Calculated properties

BaNi₄Sb₁₂ [Im-3] by r2SCAN → ωp 3.83 eV, rms Fermi velocity ⟨v_F²⟩^(1/2) 4.42 ×10⁵ m/s, bulk resistivity × electron mean free path 16.4 ×10⁻¹⁶ Ω m²
La₂Pd₃AgSb₄ [P-4m2] by r2SCAN → ωp 3.25 eV, rms Fermi velocity ⟨v_F²⟩^(1/2) 5.00 ×10⁵ m/s, bulk resistivity × electron mean free path 25.7 ×10⁻¹⁶ Ω m², smallest principal plasma frequency 2.93 eV, largest principal plasma frequency 3.40 eV, product of resistivity and electron mean free path along the most favourable axis 23.5 ×10⁻¹⁶ Ω m²
La₂CoCuC [P4/mmm] by r2SCAN → ωp 2.69 eV, rms Fermi velocity ⟨v_F²⟩^(1/2) 3.53 ×10⁵ m/s, bulk resistivity × electron mean free path 26.3 ×10⁻¹⁶ Ω m², smallest principal plasma frequency 2.50 eV, largest principal plasma frequency 2.78 eV, product of resistivity and electron mean free path along the most favourable axis 24.9 ×10⁻¹⁶ Ω m²
Ca₂AlTiO₆ [P2₁/c] by r2SCAN → ωp 1.75 eV, rms Fermi velocity ⟨v_F²⟩^(1/2) 1.77 ×10⁵ m/s, bulk resistivity × electron mean free path 30.7 ×10⁻¹⁶ Ω m², smallest principal plasma frequency 1.71 eV, largest principal plasma frequency 1.81 eV, product of resistivity and electron mean free path along the most favourable axis 27.6 ×10⁻¹⁶ Ω m²
Sr₄Ca₅ [I4/mmm] by r2SCAN → ωp 3.18 eV, rms Fermi velocity ⟨v_F²⟩^(1/2) 4.16 ×10⁵ m/s, bulk resistivity × electron mean free path 22.4 ×10⁻¹⁶ Ω m², smallest principal plasma frequency 3.10 eV, largest principal plasma frequency 3.34 eV, product of resistivity and electron mean free path along the most favourable axis 21.1 ×10⁻¹⁶ Ω m²
YSi [P21/m] by r2SCAN → ωp 3.29 eV, rms Fermi velocity ⟨v_F²⟩^(1/2) 4.46 ×10⁵ m/s, bulk resistivity × electron mean free path 20.9 ×10⁻¹⁶ Ω m², smallest principal plasma frequency 1.18 eV, largest principal plasma frequency 5.07 eV, product of resistivity and electron mean free path along the most favourable axis 9.08 ×10⁻¹⁶ Ω m²
SrCa₄Mg [Pmma] by r2SCAN → ωp 2.37 eV, rms Fermi velocity ⟨v_F²⟩^(1/2) 3.06 ×10⁵ m/s, bulk resistivity × electron mean free path 29.5 ×10⁻¹⁶ Ω m², smallest principal plasma frequency 2.16 eV, largest principal plasma frequency 2.67 eV, product of resistivity and electron mean free path along the most favourable axis 23.9 ×10⁻¹⁶ Ω m²
YZr₃Al₈ [R3m] by r2SCAN → ωp 2.07 eV, rms Fermi velocity ⟨v_F²⟩^(1/2) 2.56 ×10⁵ m/s, bulk resistivity × electron mean free path 33.4 ×10⁻¹⁶ Ω m², smallest principal plasma frequency 2.07 eV, largest principal plasma frequency 2.08 eV, product of resistivity and electron mean free path along the most favourable axis 33.0 ×10⁻¹⁶ Ω m²
CeRhIrGe₂ [P4/nmm] by r2SCAN → ωp 2.90 eV, rms Fermi velocity ⟨v_F²⟩^(1/2) 3.05 ×10⁵ m/s, bulk resistivity × electron mean free path 19.6 ×10⁻¹⁶ Ω m², smallest principal plasma frequency 1.60 eV, largest principal plasma frequency 3.36 eV, product of resistivity and electron mean free path along the most favourable axis 14.7 ×10⁻¹⁶ Ω m²
Zr₂Cu₃Zn₄ [Fmmm] by r2SCAN → ωp 3.09 eV, rms Fermi velocity ⟨v_F²⟩^(1/2) 3.10 ×10⁵ m/s, bulk resistivity × electron mean free path 17.4 ×10⁻¹⁶ Ω m², smallest principal plasma frequency 2.68 eV, largest principal plasma frequency 3.48 eV, product of resistivity and electron mean free path along the most favourable axis 13.4 ×10⁻¹⁶ Ω m²
NpIr₅P₂ [Immm] by r2SCAN → ωp 2.61 eV, rms Fermi velocity ⟨v_F²⟩^(1/2) 3.79 ×10⁵ m/s, bulk resistivity × electron mean free path 29.2 ×10⁻¹⁶ Ω m², smallest principal plasma frequency 1.80 eV, largest principal plasma frequency 3.28 eV, product of resistivity and electron mean free path along the most favourable axis 19.7 ×10⁻¹⁶ Ω m²
LaCe₂Cu₄Si₄ [Immm] by r2SCAN → ωp 2.11 eV, rms Fermi velocity ⟨v_F²⟩^(1/2) 2.27 ×10⁵ m/s, bulk resistivity × electron mean free path 29.8 ×10⁻¹⁶ Ω m², smallest principal plasma frequency 1.74 eV, largest principal plasma frequency 2.38 eV, product of resistivity and electron mean free path along the most favourable axis 26.0 ×10⁻¹⁶ Ω m²
HfZr₃Nb₈ [R3m] by r2SCAN → ωp 4.03 eV, rms Fermi velocity ⟨v_F²⟩^(1/2) 2.66 ×10⁵ m/s, bulk resistivity × electron mean free path 8.91 ×10⁻¹⁶ Ω m², smallest principal plasma frequency 3.85 eV, largest principal plasma frequency 4.12 eV, product of resistivity and electron mean free path along the most favourable axis 8.57 ×10⁻¹⁶ Ω m²
CsAgMn₂I₈ [R-3] by r²SCAN+U+rVV10 → ωp 1.00 eV, rms Fermi velocity ⟨v_F²⟩^(1/2) 1.62 ×10⁵ m/s, bulk resistivity × electron mean free path 87.5 ×10⁻¹⁶ Ω m², smallest principal plasma frequency 0.67 eV, largest principal plasma frequency 1.13 eV, product of resistivity and electron mean free path along the most favourable axis 71.3 ×10⁻¹⁶ Ω m²
Zr₄C₂Te [R-3m] by r2SCAN → ωp 2.53 eV, rms Fermi velocity ⟨v_F²⟩^(1/2) 3.58 ×10⁵ m/s, bulk resistivity × electron mean free path 30.2 ×10⁻¹⁶ Ω m², smallest principal plasma frequency 1.26 eV, largest principal plasma frequency 2.97 eV, product of resistivity and electron mean free path along the most favourable axis 22.9 ×10⁻¹⁶ Ω m²
Hf2SbTe2 [P21/m] by r²SCAN+rVV10 → ωp 2.78 eV, rms Fermi velocity ⟨v_F²⟩^(1/2) 4.11 ×10⁵ m/s, bulk resistivity × electron mean free path 27.7 ×10⁻¹⁶ Ω m², smallest principal plasma frequency 1.69 eV, largest principal plasma frequency 3.84 eV, product of resistivity and electron mean free path along the most favourable axis 15.1 ×10⁻¹⁶ Ω m²
ScMn6Al6 [Imm2] by r2SCAN → ωp 1.90 eV, rms Fermi velocity ⟨v_F²⟩^(1/2) 2.10 ×10⁵ m/s, bulk resistivity × electron mean free path 31.3 ×10⁻¹⁶ Ω m², smallest principal plasma frequency 1.63 eV, largest principal plasma frequency 2.28 eV, product of resistivity and electron mean free path along the most favourable axis 21.6 ×10⁻¹⁶ Ω m²
Sr₂InBi₂ [Cmc2₁] by r²SCAN+rVV10 → ωp 2.77 eV, rms Fermi velocity ⟨v_F²⟩^(1/2) 7.39 ×10⁵ m/s, bulk resistivity × electron mean free path 51.7 ×10⁻¹⁶ Ω m², smallest principal plasma frequency 0.75 eV, largest principal plasma frequency 4.68 eV, product of resistivity and electron mean free path along the most favourable axis 19.0 ×10⁻¹⁶ Ω m²
LaPt2Ga2 [I4/mmm] by r2SCAN → ωp 5.71 eV, rms Fermi velocity ⟨v_F²⟩^(1/2) 6.29 ×10⁵ m/s, bulk resistivity × electron mean free path 9.83 ×10⁻¹⁶ Ω m², smallest principal plasma frequency 5.68 eV, largest principal plasma frequency 5.77 eV, product of resistivity and electron mean free path along the most favourable axis 9.46 ×10⁻¹⁶ Ω m²
BaCuGa6 [P4/mmm] by r2SCAN → ωp 4.91 eV, rms Fermi velocity ⟨v_F²⟩^(1/2) 8.47 ×10⁵ m/s, bulk resistivity × electron mean free path 18.3 ×10⁻¹⁶ Ω m², smallest principal plasma frequency 3.60 eV, largest principal plasma frequency 5.45 eV, product of resistivity and electron mean free path along the most favourable axis 15.3 ×10⁻¹⁶ Ω m²
TaNiIrZn [F-43m] by r2SCAN → ωp 0.52 eV, rms Fermi velocity ⟨v_F²⟩^(1/2) 1.73 ×10⁵ m/s, bulk resistivity × electron mean free path 339 ×10⁻¹⁶ Ω m²
V12GaSi3 [Pmmm] by r2SCAN → ωp 2.78 eV, rms Fermi velocity ⟨v_F²⟩^(1/2) 1.87 ×10⁵ m/s, bulk resistivity × electron mean free path 13.2 ×10⁻¹⁶ Ω m², smallest principal plasma frequency 2.75 eV, largest principal plasma frequency 2.82 eV, product of resistivity and electron mean free path along the most favourable axis 13.0 ×10⁻¹⁶ Ω m²
Ba₁₂Ir₂Au₅ [C2/m] by r2SCAN → ωp 1.51 eV, rms Fermi velocity ⟨v_F²⟩^(1/2) 2.51 ×10⁵ m/s, smallest principal plasma frequency 1.47 eV, largest principal plasma frequency 1.60 eV
YPaS3 [Pnma] by r2SCAN → ωp 0.73 eV, rms Fermi velocity ⟨v_F²⟩^(1/2) 1.12 ×10⁵ m/s, bulk resistivity × electron mean free path 123 ×10⁻¹⁶ Ω m², smallest principal plasma frequency 0.58 eV, largest principal plasma frequency 0.80 eV, product of resistivity and electron mean free path along the most favourable axis 100 ×10⁻¹⁶ Ω m²
MgTi₅ [Cm] by r2SCAN → ωp 1.47 eV, rms Fermi velocity ⟨v_F²⟩^(1/2) 1.26 ×10⁵ m/s, bulk resistivity × electron mean free path 31.4 ×10⁻¹⁶ Ω m², smallest principal plasma frequency 0.87 eV, largest principal plasma frequency 1.71 eV, product of resistivity and electron mean free path along the most favourable axis 24.3 ×10⁻¹⁶ Ω m²
Mo3Cr5 [Cmmm] by r2SCAN → ωp 4.61 eV, rms Fermi velocity ⟨v_F²⟩^(1/2) 6.23 ×10⁵ m/s, bulk resistivity × electron mean free path 15.1 ×10⁻¹⁶ Ω m², smallest principal plasma frequency 4.39 eV, largest principal plasma frequency 4.75 eV, product of resistivity and electron mean free path along the most favourable axis 14.3 ×10⁻¹⁶ Ω m²
Sr₃Pd₄Zn₂ [C2/m] by r2SCAN → ωp 4.21 eV, rms Fermi velocity ⟨v_F²⟩^(1/2) 6.01 ×10⁵ m/s, bulk resistivity × electron mean free path 17.9 ×10⁻¹⁶ Ω m², smallest principal plasma frequency 3.35 eV, largest principal plasma frequency 5.07 eV, product of resistivity and electron mean free path along the most favourable axis 13.7 ×10⁻¹⁶ Ω m²
Ti6ZnIn5 [Cmmm] by r2SCAN → ωp 2.96 eV, rms Fermi velocity ⟨v_F²⟩^(1/2) 4.39 ×10⁵ m/s, bulk resistivity × electron mean free path 26.7 ×10⁻¹⁶ Ω m², smallest principal plasma frequency 1.90 eV, largest principal plasma frequency 3.55 eV, product of resistivity and electron mean free path along the most favourable axis 18.7 ×10⁻¹⁶ Ω m²
SrAs3 [C2/m] by r²SCAN+rVV10 → ωp 0.97 eV, rms Fermi velocity ⟨v_F²⟩^(1/2) 3.81 ×10⁵ m/s, bulk resistivity × electron mean free path 210 ×10⁻¹⁶ Ω m², smallest principal plasma frequency 0.54 eV, largest principal plasma frequency 1.33 eV, product of resistivity and electron mean free path along the most favourable axis 116 ×10⁻¹⁶ Ω m²
LiNi3Ge [Cmcm] by r2SCAN → ωp 4.75 eV, rms Fermi velocity ⟨v_F²⟩^(1/2) 4.56 ×10⁵ m/s, bulk resistivity × electron mean free path 10.7 ×10⁻¹⁶ Ω m², smallest principal plasma frequency 4.09 eV, largest principal plasma frequency 5.41 eV, product of resistivity and electron mean free path along the most favourable axis 9.03 ×10⁻¹⁶ Ω m²
NpCuPO [P4/nmm] by r2SCAN → ωp 0.43 eV, rms Fermi velocity ⟨v_F²⟩^(1/2) 1.36 ×10⁵ m/s, bulk resistivity × electron mean free path 402 ×10⁻¹⁶ Ω m², smallest principal plasma frequency 0.31 eV, largest principal plasma frequency 0.47 eV, product of resistivity and electron mean free path along the most favourable axis 315 ×10⁻¹⁶ Ω m²
V₂Rh₉Zn [P4/mmm] by r2SCAN → ωp 4.88 eV, rms Fermi velocity ⟨v_F²⟩^(1/2) 4.11 ×10⁵ m/s, bulk resistivity × electron mean free path 9.38 ×10⁻¹⁶ Ω m², smallest principal plasma frequency 4.11 eV, largest principal plasma frequency 5.22 eV, product of resistivity and electron mean free path along the most favourable axis 8.06 ×10⁻¹⁶ Ω m²